Calculated properties

| Crystal | Space group | Functional | Remark | Result |
|---|---|---|---|---|
| orthorhombic CoCuMg14O16 | Pmmm, orthorhombic | r²SCAN+U | has imaginary modes | most imaginary phonon frequency -232 cm-1; highest phonon frequency 685 cm-1; highest longitudinal phonon frequency at gamma 677 cm-1 |
| La5Si3N9 | Cmce | r2SCAN | has imaginary modes | most imaginary phonon frequency -15 cm-1; highest phonon frequency 1110 cm-1; highest longitudinal phonon frequency at gamma 1110 cm-1 |
| YAg3Sc2S6 | C2/m | r2SCAN | has imaginary modes | most imaginary phonon frequency -28 cm-1; highest phonon frequency 382 cm-1; highest longitudinal phonon frequency at gamma 382 cm-1 |
| cubic CdO | Pm-3m, cubic | r2SCAN | has imaginary modes | most imaginary phonon frequency -245 cm-1 |
| orthorhombic GeO4Sr2 | Pnma, orthorhombic | r2SCAN | has imaginary modes | most imaginary phonon frequency -82 cm-1; highest phonon frequency 860 cm-1; highest longitudinal phonon frequency at gamma 860 cm-1 |
| Ca2PO3N | Pnma | r2SCAN | has imaginary modes | most imaginary phonon frequency -31 cm-1; highest phonon frequency 1166 cm-1; highest longitudinal phonon frequency at gamma 1166 cm-1 |
| monoclinic AuScSe3Sr | P2_1/m, monoclinic | r2SCAN | has imaginary modes | most imaginary phonon frequency -15 cm-1 |
| monoclinic O5SeV | C2/c, monoclinic | r2SCAN | has imaginary modes | most imaginary phonon frequency -441 cm-1; highest phonon frequency 960 cm-1 |